First-principles data

CaFe₄Ta (F4̄3m) by MACE-MPA-0 (machine-learned potential) => volume of the conventional unit cell 350.3 Å³, number of atoms in the cell 24
Cr₂O₄Zn (I4₁/amd) by PBEsol => cell volume V 283.4 Å³, number of formula units Z 4
AsNaZn (Pnma) by HSE06 => conventional cell volume (12 atoms) 234.6 Å³
MgBe3O4 (P-43m) by r2SCAN => cell volume V 64.24 Å³, number of formula units Z 1
Al₅W (P6₃22) by LAK => unit-cell volume (Z = 2) 181.7 Å³, volume per atom 15.14 Å³
C14H12BrNO2 (Pc) by r²SCAN+rVV10 => unit-cell volume (60 atoms) 591.0 Å³, volume per atom 9.850 Å³
AsGa₂InP₂ (Cm) by r2SCAN => conventional cell volume 273.4 Å³, number of formula units Z 2, volume per atom 22.78 Å³
NbO₅Ta (P2/m) by PBE => cell volume (14 atoms) 249.2 Å³
NiPdSi (Amm2) by PBE => unit cell volume 235.8 Å³, number of atoms in the cell 18, volume per atom 13.10 Å³
RbSc₃Te₄ (P6₃/mmc) by r²SCAN+rVV10 => unit-cell volume (Z = 2) 467.5 Å³
OSn₆ (P3̄1m) by GFN1-xTB (tight binding) => cell volume 126.5 Å³, number of atoms in the cell 7, volume per atom 18.07 Å³
CdNi₂Zr (P4/mmm) by HSE06 => cell volume V (4 atoms) 63.44 Å³, volume per atom 15.86 Å³